With DFT-HSE06, we obtain for orthorhombic ZnSiN2 (Pna21) a total spin moment of 0.00 μB per formula unit.
With DFT-r2SCAN, we obtain for YMgIr₂BeZn (Cm) a net moment of 0.00 μB/formula unit.
Calculations on VMnB₃ (Cmcm) with DFT-r2SCAN yield a total spin moment of 0.00 μB per formula unit.
With DFT-r2SCAN, we obtain for Sr₂AgPdNi₈ (P6̄m2) (remark: doubtful; another spin order may be lower) a total magnetic moment of 4.55 μB per formula unit.
Calculations on K₄Ge₂Os₂O₁₁ (R3̄m) with DFT-r2SCAN yield a total magnetic moment per formula unit of 0.00 μB.
Calculations on La₂HfO₅ (C2/c) with DFT-HSE06 yield a total magnetic moment per formula unit of 0.00 μB.
With DFT (LDA), we obtain for Cs2MoOF5 (I4mm) (remark: another spin order may be lower) a total magnetic moment per formula unit of 1.00 μB.
Calculations on CrZnO2 (R-3m) with mBEEF (remark: another spin order may be lower) yield a magnetic moment of 2.70 μB per formula unit.
With DFT-r2SCAN, we obtain for Sr₃Rh₂ (R3̄) (remark: the magnetic order is undecided) a net moment of 0.4 μB/formula unit.
With DFT-PBEsol, we obtain for Hf5Zr2N2 (C2/m) a magnetic moment of 0.00 μB/formula unit.
With r2SCAN+rVV10, we obtain for AsSeS5 (P1) a magnetic moment of 0.00 μB per formula unit.
With r2SCANh, we obtain for Sr₂MnSnO₆ (Fm3̄m) a total magnetic moment per formula unit of 0.00 μB.
Calculations on Ba(N₃)₂ (barium diazide) (C2/m) with DFT-HSE06 yield a magnetic moment of 0.00 μB per formula unit.
With DD-RSH-CAM, we obtain for BaMnSO (P21/m) a total spin moment of 0.00 μB/formula unit.
With r2SCAN+U, we obtain for CoRh₂O₄ (cobalt rhodium oxide) (Imma) a net magnetic moment of 0.00 μB per formula unit.
Calculations on K40Cu7GaO16Se8 (Imm2) with DFT-HSE06 yield a magnetic moment of 0.00 μB/formula unit.